DFT results

When α-As2Se3 is calculated with diffusion Monte Carlo on cohesion (with LDA's fixed nodes), the cohesive energy by diffusion Monte Carlo is 2.81 eV per atom. Measurements on As2Se3 (phase not stated) find a cohesive energy of 2.93 eV per atom (heats of formation).
We ran diffusion Monte Carlo on cohesion (with LDA's fixed nodes) on RbKSiO3 (C2/m) and found that its cohesive energy by diffusion Monte Carlo is 4.93 eV per atom.
We ran diffusion Monte Carlo on cohesion (with LDA's fixed nodes) on cubic SrF2 (Fm-3m) and found that its cohesive energy by diffusion Monte Carlo is 5.41 eV per atom. Experimentally, SrF2 (Fm-3m) has a cohesive energy of 367.1 kcal/mol.
When orthorhombic NaTeF5 (Pnma, orthorhombic) is calculated with diffusion Monte Carlo on cohesion (with LDA's fixed nodes), the cohesive energy by diffusion Monte Carlo is 3.50 eV per atom.